DFT results

Within PBEsol, Ge2ZrSnO6 (space group Fm-3m) is found to have a density ρ of 5.646 g/cm³, an avg. NN distance r_NN of 2.183 Å, an a-axis length of 8.097 Å and a mean distance d_avg of the 12 nearest atoms from the Ge site of 2.863 Å.

Within HSE06, KNa₂BN₂ (space group I4/mmm) is found to have a magnetization M of 0.00 μB per atom.

Within PBE, Ta6Fe7 (space group R-3m) is found to have a magnetization M of 0.67 μB per atom.

Within PBEsol, gamma-CuBr (space group F4̄3m) (at 1.5 GPa) is found to have an a-axis length of 5.542 Å, a density ρ of 5.598 g/cm³, an avg. NN distance r_NN of 2.400 Å, a distance from copper to the closest atom in its first coordination shell of 2.400 Å, a longest Cu–X distance (X = first-shell neighbor) of 2.400 Å and a ΔV/V_0 of -2.495 %. As measured, CuBr (sphalerite, F-43m) at ambient pressure has a density of 5.06 g/cm³. As measured, CuBr (γ, cubic, F-43m) at ambient pressure has a = 5.69 Å.